## La$_3$InTe$_6$ (R3m)
rev-vdW-DF2 results
unit cell volume (hexagonal axes): 1114 Å³
number of atoms in the cell: 30

## WGeSi (Fmm2)
PBE results
unit cell volume: 524.0 Å³
number of atoms in the cell: 36

## Cr3TaS8 (R-3m)
r2SCAN results
unit cell volume (hexagonal axes, 36 atoms): 681.5 Å³

## Mg$_{23}$Zn$_8$FeTe$_{32}$ (P$\bar{4}$2m)
r2SCAN+rVV10 results
unit cell volume: 2040 Å³
number of formula units Z: 1

## ordered GaSe$_{0.5}$S$_{0.5}$ (P2/m)
LDA results
unit cell volume (8 atoms): 178.1 Å³

## Y$_3$IrPd$_2$Tl$_3$ (P$\bar{6}$)
r2SCAN results
unit cell volume: 198.5 Å³
number of atoms in the cell: 9
volume per atom: 22.05 Å³

## Ta$_2$VRu (P4/mmm)
PET-OMat-S (machine-learned potential) results
unit cell volume: 63.30 Å³
number of atoms in the cell: 4
volume per atom: 15.82 Å³

## Ga$_5$N$_2$P$_2$As (R3m)
r2SCAN+SOC results
unit cell volume (hexagonal axes, 30 atoms): 509.2 Å³

## Ba$_3$TiSn$_2$O$_9$ (P$\bar{3}$m1)
AM05 results
unit cell volume: 203.3 Å³
number of atoms in the cell: 15

## Sr$_2$AgAu$_3$Al$_6$ (P$\bar{6}$m2)
PBEsol results
unit cell volume: 235.6 Å³
number of formula units Z: 1

## KAuO$_2$ (C2/c)
r2SCAN results
unit cell volume: 319.8 Å³
number of atoms in the cell: 16

## V$_2$Re (P$\bar{3}$m1)
PET-MAD-S 1.6 (machine-learned potential) results
unit cell volume: 41.18 Å³
number of atoms in the cell: 3

## LaNi$_2$VO$_7$ (Pmmn)
PBE+U results
unit cell volume (Z = 2): 293.9 Å³

## Li7SbSi2O10 (C2/m)
r2SCAN results
unit cell volume: 326.8 Å³
number of atoms in the cell: 40
volume per atom: 8.170 Å³

## ZnTi2O4 (Cmcm)
r2SCAN results
unit cell volume (28 atoms): 276.7 Å³
volume per atom: 9.883 Å³

## CoRhPt$_4$Al$_6$ (I4/mmm)
rev-vdW-DF2 results
unit cell volume: 336.2 Å³
number of formula units Z: 2

## ScOsIr$_2$ (P4/mmm)
r2SCAN results
unit cell volume: 60.28 Å³
number of atoms in the cell: 4
volume per atom: 15.07 Å³

## K$_3$SbSe$_4$ (R3c)
r2SCAN+rVV10 results
unit cell volume (hexagonal axes): 1508 Å³
number of atoms in the cell: 48
volume per atom: 31.41 Å³

## ZrPb$_2$CGe$_2$ (I$\bar{4}$m2)
PBEsol results
unit cell volume: 275.4 Å³
number of formula units Z: 2

## Cu$_3$TiTe$_4$ (P$\bar{4}$3m)
r2SCAN+rVV10 results
unit cell volume (Z = 1): 201.1 Å³

## Ti3Hf (P63/mmc)
HISS results
unit cell volume: 148.2 Å³
number of formula units Z: 2

## Nd$_2$NiO$_4$ (I4/mmm)
SevenNet-0 (machine-learned potential) results
unit cell volume: 192.6 Å³
number of formula units Z: 2

## tetragonal Rb$_2$KInF$_6$
r2SCAN results
unit cell volume: 373.4 Å³
number of atoms in the cell: 20

## MgSnN$_2$ (R3m)
LDA results
unit cell volume (hexagonal axes, Z = 3): 164.4 Å³
volume per atom: 13.70 Å³

## HgZnSSe (P3m1)
Stillinger-Weber (force field) results
unit cell volume: 191.1 Å³
number of formula units Z: 2

## MgSc$_2$Se$_4$ (I$\bar{4}$)
HSE06 results
unit cell volume (Z = 2): 418.0 Å³

## KAu$_5$ (P6/mmm)
LDA results
unit cell volume: 120.6 Å³
number of formula units Z: 1

## Ba$_6$Hf$_4$O$_{13}$ (P4/mmm)
r2SCAN results
unit cell volume (23 atoms): 388.2 Å³

## Ca$_2$MnBr$_6$ (R$\bar{3}$)
LDA results
unit cell volume (hexagonal axes, Z = 3): 753.5 Å³

## LiScNiSn (F-43m)
PBEsol results
unit cell volume (16 atoms): 243.6 Å³

## Sr2HgAs2 (Cmc21)
r2SCAN results
unit cell volume (Z = 4): 578.2 Å³

## CoPdGa (Pnma)
PBE results
unit cell volume (Z = 4): 161.9 Å³